Simulation summary

Calculations on vacancy-ordered double perovskite cesium hexachloroplatinate(IV) (under uniaxial strain of +1.6% in the [110] direction) with PBEsol yield a crystal density of 4.188 g cm⁻³, a ⟨d<sub>NN</sub>⟩ of 2.608 Å, a smallest first-neighbour distance of platinum of 2.323 Å, a maximum distance from Pt to its first-shell neighbors of 2.323 Å and an average lateral strain of -0.401 %. In experiments on unstrained Cs2PtCl6 (Fm-3m), the density is 4.197 g/cm³. With PBEsol, we obtain for TiCo<sub>2</sub> intermetallic (space group C2/m, monoclinic) a crystal density of 7.957 g cm⁻³, a ⟨d<sub>NN</sub>⟩ of 2.453 Å, a cell length a of 7.867 Å, a lattice parameter b of 3.649 Å, a c of 4.978 Å and an interaxial angle β in the conventional cell of 104.5 °. With r2SCAN, we obtain for kotoite-type trinickel diborate a crystal density of 4.91 g cm⁻³, a decomposition energy ΔE<sub>d</sub> (compound minus competing phases) of -9 meV atom⁻¹ and a cohesive energy of the solid of 5.76 eV atom⁻¹. Calculations on Ta3Pd (space group Pm-3n) with r2SCAN yield a crystal density of 15.65 g cm⁻³, a ⟨d<sub>NN</sub>⟩ of 2.659 Å, a cell length a of 5.165 Å and an average nearest-neighbor distance at the 14-coordinate Ta site of 3.001 Å. With r2SCAN, we obtain for La<sub>2</sub>GeWO<sub>8</sub> (space group I-4, tetragonal) (remark: elastically unstable) a crystal density of 6.70 g cm⁻³. With r2SCAN, we obtain for ScZr2N3 (space group I4/mmm) a crystal density of 6.31 g cm⁻³, a decomposition energy ΔE<sub>d</sub> (compound minus competing phases) of 5 meV atom⁻¹, a cohesive energy of the solid of 7.01 eV atom⁻¹ and a total DOS at the Fermi energy of 0.24 per eV per atom. With r2SCAN, we obtain for monoclinic ScOF (space group P21/c) a crystal density of 3.87 g cm⁻³, a decomposition energy ΔE<sub>d</sub> (compound minus competing phases) of -28 meV atom⁻¹ and a cohesive energy of the solid of 6.66 eV atom⁻¹. Calculations on AsN<sub>9</sub> (space group R-3, rhombohedral) with HSE06+D3 yield a crystal density of 2.127 g cm⁻³, a ⟨d<sub>NN</sub>⟩ of 1.237 Å, a cell length a of 7.419 Å, a c of 19.75 Å and an average nearest-neighbor distance at the 3-coordinate As site of 1.909 Å. With r2SCAN, we obtain for Ga<sub>3</sub>BN<sub>4</sub> (space group Cm, monoclinic) a crystal density of 5.77 g cm⁻³. Calculations on the zirconium rhenium nitride Zr<sub>2</sub>Re<sub>7</sub>N<sub>14</sub> (space group C222<sub>1</sub>, orthorhombic) with r2SCAN yield a crystal density of 10.52 g cm⁻³, a decomposition energy ΔE<sub>d</sub> (compound minus competing phases) of -8 meV atom⁻¹, a cohesive energy of the solid of 6.20 eV atom⁻¹ and a total DOS at the Fermi energy of 0.09 per eV per atom. Calculations on glassy S-As (30 at.% As, balance S) with r2SCAN+rVV10 (remark: a learned potential made the glass) yield a volumetric mass density of 2.78 g cm⁻³. Calculations on the strontium zinc silicide Sr<sub>2</sub>ZnSi<sub>3</sub> (space group Fmmm, orthorhombic) with r2SCAN yield a crystal density of 3.89 g cm⁻³, a decomposition energy ΔE<sub>d</sub> (compound minus competing phases) of -12 meV atom⁻¹, a cohesive energy of the solid of 3.68 eV atom⁻¹ and a total DOS at the Fermi energy of 0.39 per eV per atom. With r2SCAN+rVV10, we obtain for glassy hafnium aluminum oxynitride (Al/(Hf+Al) = 0.12, N/(N+O) = 0.41) (remark: a learned potential made the glass) a volumetric mass density of 9.40 g cm⁻³. Calculations on amorphous W55Mo45 with r2SCAN (remark: a learned potential made the glass) yield a mass per unit volume of 14.688 g cm⁻³, a mean coordination of 13.005, an average bond length of 2.891 Å and a formation energy of 0.375 eV atom⁻¹. With r2SCAN, we obtain for the molybdenum oxide Mo<sub>3</sub>O<sub>5</sub> (space group Pnnm, orthorhombic) (spin-unpolarized) a crystal density of 6.12 g cm⁻³ and a cohesive energy of the solid of 5.76 eV atom⁻¹. With r2SCAN+rVV10, we obtain for SrInBi<sub>2</sub> intermetallic (space group P4/mmm, tetragonal) a crystal density of 8.41 g cm⁻³, a decomposition energy ΔE<sub>d</sub> (compound minus competing phases) of 56 meV atom⁻¹, a cohesive energy of the solid of 2.94 eV atom⁻¹ and a total DOS at the Fermi energy of 0.37 per eV per atom. Calculations on the platinum aluminum nitride PtAl<sub>35</sub>N<sub>36</sub> (space group P3m1, trigonal) with r2SCAN yield a crystal density of 3.61 g cm⁻³, a decomposition energy ΔE<sub>d</sub> (compound minus competing phases) of 64 meV atom⁻¹ and a cohesive energy of the solid of 5.74 eV atom⁻¹. Calculations on glassy Se<sub>0.37</sub>Ge<sub>0.26</sub>Te<sub>0.19</sub>Si<sub>0.18</sub> with r2SCAN+rVV10 (remark: a learned potential made the glass) yield a volumetric mass density of 4.27 g cm⁻³. With r2SCAN+rVV10, we obtain for RhAu3Sb2 (space group P21/c) a crystal density of 13.14 g cm⁻³, a decomposition energy ΔE<sub>d</sub> (compound minus competing phases) of 51 meV atom⁻¹, a cohesive energy of the solid of 4.01 eV atom⁻¹ and a total DOS at the Fermi energy of 0.24 per eV per atom. Calculations on Sc3InGa2 (space group P4/mmm) with r2SCAN yield a crystal density of 5.44 g cm⁻³. Calculations on LaAsP<sub>4</sub> (space group P2<sub>1</sub>/m, monoclinic) with r2SCAN+rVV10 yield a crystal density of 4.12 g cm⁻³, a decomposition energy ΔE<sub>d</sub> (compound minus competing phases) of 9 meV atom⁻¹ and a cohesive energy of the solid of 4.25 eV atom⁻¹. With r2SCAN+rVV10, we obtain for amorphous Si$_{0.77}$Y$_{0.18}$B$_{0.05}$O$_x$ (remark: a learned potential made the glass) a volumetric mass density of 2.81 g cm⁻³. Calculations on Pr<sub>2</sub>NiGa<sub>12</sub> intermetallic (space group P4/nbm, tetragonal) with r2SCAN yield a crystal density of 7.00 g cm⁻³, a decomposition energy ΔE<sub>d</sub> (compound minus competing phases) of -8 meV atom⁻¹ and a total DOS at the Fermi energy of 0.23 per eV per atom. With r2SCAN, we obtain for SrNiSn<sub>2</sub> intermetallic (space group Cmcm, orthorhombic) a crystal density of 6.54 g cm⁻³, a decomposition energy ΔE<sub>d</sub> (compound minus competing phases) of -8 meV atom⁻¹, a cohesive energy of the solid of 3.76 eV atom⁻¹ and a total DOS at the Fermi energy of 0.49 per eV per atom.